{"compound": "Al2Si2O7", "space_group": "C2/c", "system": "Si vacancy", "method": "HSE06", "remark": "further charges may be stable", "transition level above valence band (+2/0) [eV]": 1.69, "transition level below conduction band (+2/0) [eV]": 5.50, "transition level above valence band (0/-2) [eV]": 3.33, "transition level below conduction band (0/-2) [eV]": 3.86, "transition level above valence band (-2/-3) [eV]": 3.63, "transition level below conduction band (-2/-3) [eV]": 3.56}